First-principles data

| Compound | Space group | Case | Functional | Work function Φ [eV] |
|---|---|---|---|---|
| orthorhombic YNiSi | Pnma, orthorhombic | (101) facet, no spin | r2SCAN meta-GGA | 2.79 |
| triclinic Mn<sub>4</sub>Fe<sub>3</sub>Ga<sub>2</sub> | P-1, triclinic | (001) facet | r2SCAN meta-GGA | 4.20 |
| IrPt3Si4 | Pm | (100) surface, ending in half a plane of Pt over Si | r2SCAN meta-GGA | 4.92 |
| TiAl3-type NbGa<sub>3</sub> | - | (001) facet, NbGa-terminated, with 2 Ga beneath | r2SCAN meta-GGA | 4.35 |
| hexagonal MgSc<sub>2</sub>N | P6<sub>3</sub>/mmc, hexagonal | (11-20) facet, 4.8 Å film | HSE06 hybrid DFT | 3.27 |
| Hf2NiAsP | P63/mmc | (10-10) surface, 9.8 Å film | r2SCAN+rVV10 | 3.97 |
| orthorhombic Co<sub>4</sub>Al<sub>3</sub>Ge | Pmmm, orthorhombic | (010) facet, Co<sub>2</sub>AlGe-terminated, with Co<sub>2</sub>Al<sub>2</sub> beneath | r2SCAN meta-GGA | 4.62 |
| D03 Ta<sub>3</sub>W | Fm-3m, cubic | (110) facet, 6.9 Å film | DFT (PBEsol) | 4.87 |